Calculated properties

NaCl-type NaH; r2SCAN+rVV10; maximum Brillouin figure of merit n⁷p²/(ρv): 43.0 10⁻⁹ m² s/kg; pressure derivative of the average refractive index (dn/dP): 2.15 10⁻³ per GPa; maximum stress-optic constant C: 13.7 per TPa; max. AOFM for longitudinal acoustic waves: 1.24 10⁻¹⁵ s³/kg